FeGaGe in Fddd by r²SCAN -> magnetic moment 1.94 μB/formula unit
hexagonal LaVSe4 in P-6m2 by HSE (remark: another spin order may be lower) -> magnetic moment 2.01 μB/formula unit
beta-GeSe2 in P21/c by HSE06+D3 -> magnetic moment 0.00 μB/formula unit
TeS in P3221 by r2SCAN+rVV10 -> magnetic moment 0.00 μB/formula unit
orthorhombic GaS2 in Ima2 by r2SCAN+rVV10 -> magnetic moment 0.00 μB/formula unit
Sc2MoO6 in P42/mnm by HSE -> magnetic moment 0.00 μB/formula unit
ScMn2Ga4 in I4/mmm by r2SCAN+rVV10 (remark: other calculations of this phase find no net moment) -> magnetic moment 5.43 μB/formula unit
Hf2V5Ni3 in P-3m1 by r²SCAN -> magnetic moment 0.00 μB/formula unit
orthorhombic Pr2HfS5 in Pnma by r²SCAN (remark: 4f moments left out) -> magnetic moment 0.00 μB/formula unit
FeSO4 in Cmcm by HSE (remark: other calculations of this phase find no net moment) -> magnetic moment 4.00 μB/formula unit
trigonal Fe7RhNi2 in P3m1 by DFT-LDA (remark: doubtful; another spin order may be lower) -> magnetic moment 3.95 μB/formula unit
YBiCl6 in P-3 by r2SCAN+rVV10 -> magnetic moment 0.00 μB/formula unit
CoMn in P4/mmm by r2SCAN+rVV10 (remark: other calculations of this phase find no net moment) -> magnetic moment 1.43 μB/formula unit
tetragonal KNa5O3 in I-4m2 by r²SCAN -> magnetic moment 0.00 μB/formula unit
tetragonal IrZn2 in I4/mmm by r²SCAN -> magnetic moment 0.00 μB/formula unit
Na2Ti(BO3)2 in R-3m by r2SCAN+rVV10 -> magnetic moment 0.00 μB/formula unit
Al(SO4)F in P212121 by HSE -> magnetic moment 0.00 μB/formula unit
cubic Rb2CuCrCl6 in Fm-3m by GGA-PBE -> magnetic moment 0.00 μB/formula unit
tetragonal MgCdZn2Se4 in I-42m by HSE -> magnetic moment 0.00 μB/formula unit
orthorhombic Mn4CoPt3 in Pmmm by GGA-PBEsol (remark: another spin order may be lower) -> magnetic moment 17.64 μB/formula unit
tetragonal Ti2TaFe in I4/mmm by MN15-L (remark: doubtful) -> magnetic moment 0.31 μB/formula unit
cubic IrSn2 in Fm-3m by GGA-PBE -> magnetic moment 0.00 μB/formula unit
Al2PbTe in I-42d by HSE06+D3 -> magnetic moment 0.00 μB/formula unit
rhombohedral CaCN2 in R-3m by r²SCAN -> magnetic moment 0.00 μB/formula unit
tetragonal Sc2AsS in I41/amd by r²SCAN -> magnetic moment 0.00 μB/formula unit
monoclinic Hf2Se3 in Cc by r2SCAN+rVV10 -> magnetic moment 0.00 μB/formula unit
rhombohedral CaHf7C4N4 in R3m by DFT-LDA -> magnetic moment 0.00 μB/formula unit
β-CuB4O7 by r2SCAN+U -> magnetic moment 0.00 μB/formula unit
tetragonal CrFe4Pd15 in P4/mmm by r²SCAN -> magnetic moment 14.45 μB/formula unit
monoclinic TiTaMo in C2/m by r²SCAN -> magnetic moment 0.00 μB/formula unit
Mg2Al2Se4S in P-3m1 by rev-vdW-DF2 -> magnetic moment 0.00 μB/formula unit
monoclinic Fe2CoNiB4 in Pm by GGA-PBEsol (remark: another spin order may be lower) -> magnetic moment 1.06 μB/formula unit